Simulation summary

| formula | symmetry | theory | net moment per formula unit [μB] |
|---|---|---|---|
| RbFePaO5 | C2/c | r2SCAN+U | 0.00 |